First-principles data

[PET-OMAD-S (machine-learned potential)] TiHfSiGe [Pmm2]: cell volume = 130.6 Å³, number of formula units Z = 2
[DFT-r2SCAN] MnPd2Au2 [C2/m]: volume of the unit cell = 159.5 Å³, number of formula units Z = 2, volume per atom = 15.95 Å³
[DFT-PBE] CsLiZnF4 [P4/mmm]: unit cell volume = 120.7 Å³, number of atoms in the cell = 7
[r²SCAN+D4] BeO [Pm-3n]: cell volume V (12 atoms) = 100.0 Å³
[SevenNet-l3i5 (machine-learned potential)] Sn3PbSeS3 [Pm-3m]: unit-cell volume (8 atoms) = 208.7 Å³
[HSE03] Nb3FeRh2 [P4/mmm] (remark: doubtful): unit-cell volume = 92.57 Å³, number of formula units Z = 1
[DFT-r2SCAN] perovskite rubidium calcium hydride: unit cell volume (5 atoms) = 92.05 Å³
[DFT (LDA)] V6RhPd [Pm-3]: unit cell volume = 103.5 Å³, number of atoms in the cell = 8